{"formula": "Ba₅Hf₄O₁₃", "sg": "I4/mmm", "case": "uniaxial [001] strain of +2%", "xc": "LAK", "computed smallest direct gap [eV]": 4.378}
{"formula": "Mg5Zn4", "sg": "C2/m", "xc": "DFT (r2SCAN)", "resistivity times mean free path along worst axis [×10⁻¹⁶ Ω m²]": 16.2}
{"formula": "RbFeTi₃O₈", "sg": "Cm", "xc": "r2SCAN+U", "shear modulus [GPa]": 53, "Young's modulus [GPa]": 142}
{"formula": "TaNb₂W₁₃", "sg": "Amm2", "xc": "SG4", "remark": "doubtful: it includes the strain energy of another functional's geometry", "energy of mixing from Ta3W13 and Nb3W13 in the Amm2 structure [meV/atom]": 1.354}
{"formula": "Sr₂Sb₂O₂Te₃", "sg": "C2/m", "case": "hole transport", "xc": "HSE06 + SOC", "Seebeck coefficient at 900 K (doping 1e+19 per cm³) [μV/K]": 306, "Seebeck coefficient at 900 K (doping 1e+20 per cm³) [μV/K]": 187}
{"formula": "Gd₂CN₂O₂", "sg": "P3̄m1", "case": "at the lattice parameters of Ho₂CN₂O₂", "xc": "hybrid DFT (HSE06)", "computed band gap [eV]": 5.03}
{"formula": "HfNbCSn", "sg": "P3̄m1", "xc": "DFT (r2SCAN)", "energy of formation [eV/atom]": -0.69}
{"formula": "LaBC", "sg": "P212121", "xc": "DFT (r2SCAN)", "elastic constant (C44) [GPa]": 53.5, "elastic constant (C55) [GPa]": 23.5, "elastic constant (C66) [GPa]": 53.4}
{"formula": "Bi2Se3", "sg": "P21/m", "xc": "r2SCAN+rVV10 shifted to the HSE06 gap", "refractive index at 589 nm (at 26° from a)": 4.81, "refractive index at 589 nm (at 35° from c)": 5.20, "refractive index at 589 nm (along b)": 5.50}
{"formula": "amorphous As₁₃Sb₁₇Te₇₀", "xc": "r2SCAN+rVV10", "remark": "a learned potential made the glass; its conductivities tend to be high", "Cahill-Pohl minimum thermal conductivity at 300 K [W/(m K)]": 0.23, "Cahill-Pohl minimum thermal conductivity at high temperature [W/(m K)]": 0.24, "longitudinal speed of sound [km/s]": 2.20, "transverse speed of sound [km/s]": 1.15}
{"formula": "Ga₃Al₅Sb₈", "sg": "R3m", "xc": "PET-OMAD-S (machine-learned potential)", "shear modulus (Hill average) [GPa]": 28.06, "Young's modulus (Hill average) [GPa]": 70.36, "elastic constant C11 [GPa]": 90.30, "elastic constant C12 [GPa]": 28.92, "elastic constant C13 [GPa]": 23.17, "elastic constant C33 [GPa]": 97.66}
{"formula": "ScNi₄B₄", "sg": "P4₂/nmc", "xc": "DFT (r2SCAN)", "resistivity times mean free path along worst axis [×10⁻¹⁶ Ω m²]": 12.1}
{"formula": "SnSi₃Ge₃C", "sg": "Cm", "xc": "PET-OMAD-S (machine-learned potential)", "longitudinal speed of sound in a polycrystal [km/s]": 5.609, "transverse speed of sound in a polycrystal [km/s]": 3.113, "elastic Debye temperature [K]": 384.6}
{"formula": "Sr₅Co₂F₁₆", "sg": "Ccce", "xc": "hybrid DFT (HSE06)", "sizes of the largest moments within atomic spheres (Co) [μB]": 3.21, "sizes of the largest moments within atomic spheres (F) [μB]": 0.11}
{"formula": "PtAl(100)/CaO(100)", "xc": "r2SCAN+rVV10 with HSE06 band edges", "remark": "this method failed a lab check: a barrier's change between two metals on one substrate", "electron barrier [eV]": 1.66, "hole barrier [eV]": 3.65}
{"formula": "Na₃PdO₄", "sg": "P2/c", "xc": "DFT (r2SCAN)", "mean Bader charge (Na) [e]": 0.86, "mean Bader charge (Pd) [e]": 1.54, "mean Bader charge (O) [e]": -1.03}